{"formula": "orthorhombic ScMg3Pt4", "sg": "Pmma", "xc": "DFT-r2SCAN", "energy above hull [meV/atom]": 7, "cohesive energy [eV/atom]": 5.00, "states at Fermi level [per eV per atom]": 0.31, "unenhanced Sommerfeld coefficient [mJ/(mol K²)]": 5.84, "density [g/cm³]": 11.6, "formation energy with spin-orbit coupling [eV/atom]": -0.980}
{"formula": "triclinic La2MnN3", "sg": "P1", "xc": "DFT-r2SCAN", "energy above hull [meV/atom]": 9, "cohesive energy [eV/atom]": 5.51, "states at Fermi level [per eV per atom]": 0.12, "unenhanced Sommerfeld coefficient [mJ/(mol K²)]": 1.68, "density [g/cm³]": 6.79}
{"formula": "trigonal TlAgMn2Br8", "sg": "P-3", "xc": "r²SCAN+U+rVV10", "energy above hull [meV/atom]": 122, "states at Fermi level [per eV per atom]": 0.17, "unenhanced Sommerfeld coefficient [mJ/(mol K²)]": 4.7, "density [g/cm³]": 4.98, "formation energy with spin-orbit coupling [eV/atom]": -0.757}
{"formula": "rhombohedral Li16Ba3Te11", "sg": "R-3m", "xc": "r²SCAN+rVV10, harmonic", "ratio of the lowest phonon gap's upper edge to its lower (1 if there is no gap) by r2SCAN": 1.53, "zero-point energy by r2SCAN [meV per atom]": 34.6, "vibrational entropy at 298 K by r2SCAN [J/(mol K)]": 1011}